Simulation summary

At the TM level, SO2 (Aea2) (at 0.5 GPa) shows a harmonic mean of the directional hole effective masses of 2.000 m_0.
According to r2SCAN+SOC, Cs2BaSn2Te4 (C2/m) has a harmonic mean of the directional hole effective masses of 0.683 m_0.
At the DFT (PBEsol) level, Ru3As7P5 (P1) (remark: doubtful) shows a harmonic mean of the directional hole effective masses of 0.468 m_0.
At the DFT (r2SCAN) level, ZnInGaHfN4 (Pm, No. 6) (remark: doubtful) shows a harmonic mean of the directional hole effective masses of 0.421 m_0.
At the DFT (PBEsol) level, C13H11Br2N2Sb (Cm, No. 8) (+1% equibiaxial strain in (001)) (remark: doubtful: the cell may not be fully relaxed) shows a harmonic mean of the directional hole effective masses of 8.436 m_0.
According to DFT (PBEsol), CsHgFCl2 (P21/m, No. 11) (remark: doubtful) has a harmonic mean of the directional hole effective masses of 3.769 m_0.
At the r2SCAN+D4 level, Cd4ZnS5 (R3m) shows a harmonic mean of the directional hole effective masses of 0.389 m_0.
At the mBEEF level, C14H8S2 (P21/c, No. 14) (remark: doubtful) shows a harmonic mean of the directional hole effective masses of 5.431 m_0.